First-principles data

Na2Ba4W2O11 (#38); DFT-r2SCAN; minimum W–O interatomic distance: 1.80 Å; minimum Na–O interatomic distance: 2.21 Å; minimum Ba–O interatomic distance: 2.67 Å
Fe4Ir2AlSi (#115); DFT-r2SCAN; shortest Fe–Fe bond length: 2.51 Å; minimum Fe–Ir interatomic distance: 2.51 Å; minimum Ir–Si interatomic distance: 2.51 Å; minimum Fe–Al interatomic distance: 2.55 Å
CsPuSeF2 (#63); r2SCAN+rVV10; minimum Pu–F interatomic distance: 2.19 Å; minimum Pu–Se interatomic distance: 2.96 Å; minimum Cs–F interatomic distance: 2.98 Å
Rb5Te3 (I4/m); r2SCAN+rVV10; shortest Te–Te bond length: 2.81 Å; shortest Rb–Rb bond length: 3.31 Å; minimum Rb–Te interatomic distance: 3.55 Å
FrH (Pm-3m); r2SCAN+rVV10; minimum Fr–H interatomic distance: 3.36 Å
LaCoPdGe2 (I-4m2); DFT-r2SCAN; minimum Co–Ge interatomic distance: 2.47 Å; minimum Pd–Ge interatomic distance: 2.47 Å; minimum La–Ge interatomic distance: 3.29 Å
NaEuGa4 (P-6m2); DFT-r2SCAN; shortest Ga–Ga bond length: 2.62 Å; minimum Na–Ga interatomic distance: 2.95 Å; minimum Eu–Ga interatomic distance: 3.05 Å
Ni2CrV3(PO4)6 (P1); r2SCAN+U; minimum P–O interatomic distance: 1.50 Å; minimum V–O interatomic distance: 1.85 Å; minimum Cr–O interatomic distance: 1.92 Å; minimum Ni–O interatomic distance: 2.10 Å
Rh2(SO4)3 (#148); DFT-r2SCAN; minimum S–O interatomic distance: 1.47 Å; minimum Rh–O interatomic distance: 2.00 Å
La4Ni3Al16 (P4/mmm); DFT-r2SCAN; minimum Ni–Al interatomic distance: 2.46 Å; shortest Al–Al bond length: 2.60 Å; minimum La–Al interatomic distance: 3.10 Å
ZrCoSn (Pnma); DFT-r2SCAN; minimum Co–Sn interatomic distance: 2.54 Å; minimum Zr–Co interatomic distance: 2.68 Å
monoclinic CoV2O6; r2SCAN+U; minimum V–O interatomic distance: 1.67 Å; minimum Co–O interatomic distance: 1.99 Å
ZrVCo (#38); DFT-r2SCAN; minimum V–Co interatomic distance: 2.41 Å; minimum Zr–Co interatomic distance: 2.82 Å; shortest Zr–Zr bond length: 2.85 Å
BaNiSi (#62); DFT-r2SCAN; minimum Ni–Si interatomic distance: 2.23 Å; minimum Ba–Ni interatomic distance: 3.17 Å
SrCu2ZnAl (#44); DFT-r2SCAN; minimum Cu–Al interatomic distance: 2.46 Å; minimum Cu–Zn interatomic distance: 2.51 Å; minimum Sr–Cu interatomic distance: 3.23 Å
Ca3Tl5 (#63); DFT-r2SCAN; minimum Ca–Tl interatomic distance: 3.20 Å; shortest Tl–Tl bond length: 3.20 Å
C7H9LiO9S (#2); r2SCAN+rVV10; minimum H–O interatomic distance: 0.97 Å; minimum H–C interatomic distance: 1.08 Å; minimum C–O interatomic distance: 1.24 Å; shortest C–C bond length: 1.38 Å; minimum O–S interatomic distance: 1.46 Å; minimum Li–O interatomic distance: 1.98 Å
Cu4Au3Al4 (I4/mmm); DFT-r2SCAN; minimum Cu–Al interatomic distance: 2.52 Å; minimum Au–Al interatomic distance: 2.67 Å; minimum Cu–Au interatomic distance: 2.72 Å
Sr2IBrF2 (#99); r2SCAN+rVV10; minimum Sr–F interatomic distance: 2.47 Å; minimum Sr–Br interatomic distance: 3.20 Å; minimum Sr–I interatomic distance: 3.40 Å
K3Y2NpTe6 (C2/m); r2SCAN+rVV10; minimum Y–Te interatomic distance: 3.10 Å; minimum Np–Te interatomic distance: 3.16 Å; minimum K–Te interatomic distance: 3.45 Å
K2(PF6)F2 (#12); DFT-r2SCAN; minimum P–F interatomic distance: 1.60 Å; shortest F–F bond length: 1.97 Å; minimum K–F interatomic distance: 2.59 Å
K3Pr2DyTe6 (C2/m); r2SCAN+rVV10; minimum Dy–Te interatomic distance: 3.10 Å; minimum Pr–Te interatomic distance: 3.20 Å; minimum K–Te interatomic distance: 3.47 Å
half-Heusler TiIrAs (#216); DFT-r2SCAN; minimum Ir–As interatomic distance: 2.56 Å; minimum Ti–Ir interatomic distance: 2.56 Å
C26H20Mn2N4O12P2 (#2); r2SCAN+rVV10; minimum H–O interatomic distance: 0.99 Å; minimum H–C interatomic distance: 1.08 Å; minimum C–O interatomic distance: 1.25 Å; minimum N–C interatomic distance: 1.33 Å; shortest C–C bond length: 1.36 Å; minimum P–O interatomic distance: 1.50 Å
C24H34N2O12 (P-1); r2SCAN+rVV10; minimum H–O interatomic distance: 0.98 Å; minimum H–N interatomic distance: 1.03 Å; minimum C–H interatomic distance: 1.08 Å; minimum C–O interatomic distance: 1.23 Å; shortest C–C bond length: 1.33 Å
Ti4RuBi2 (#140); DFT-r2SCAN; shortest Ru–Ru bond length: 2.59 Å; minimum Ti–Ru interatomic distance: 2.61 Å; minimum Ti–Bi interatomic distance: 2.90 Å
NiPdTeO6 (#102); r2SCAN+U; minimum Te–O interatomic distance: 1.94 Å; minimum Pd–O interatomic distance: 1.99 Å; minimum Ni–O interatomic distance: 2.00 Å
Pd2Pt3Cu4 (C2/m); DFT-r2SCAN; minimum Pd–Cu interatomic distance: 2.61 Å; shortest Pt–Pt bond length: 2.62 Å; minimum Pt–Cu interatomic distance: 2.63 Å
YRh5Sn2 (#71); DFT-r2SCAN; minimum Rh–Sn interatomic distance: 2.57 Å; minimum Y–Rh interatomic distance: 2.95 Å
Au5Ge (#5); DFT-r2SCAN; minimum Au–Ge interatomic distance: 2.81 Å; shortest Au–Au bond length: 2.88 Å
Sc4Co3 (R-3m); DFT-r2SCAN; minimum Sc–Co interatomic distance: 2.64 Å
EuCu9Sn4 (#140); DFT-r2SCAN; shortest Cu–Cu bond length: 2.52 Å; minimum Cu–Sn interatomic distance: 2.58 Å; minimum Eu–Sn interatomic distance: 3.49 Å